First-principles data

Calculations on cubic manganese telluride (MnTe) (space group F-43m, No. 216) (-1.5% (111) biaxial strain) with LDA (remark: doubtful) yield a MAE (positive for easy axis) of 0.100 meV per atom.
With PBEsol, we obtain for TiFe4Ir (space group F-43m) (-2.4% uniaxial strain along [001]) (remark: doubtful) a MAE (positive for easy axis) of 0.024 meV per atom and a magnetocrystalline anisotropy energy density (positive for an easy axis) of 0.332 MJ/m³.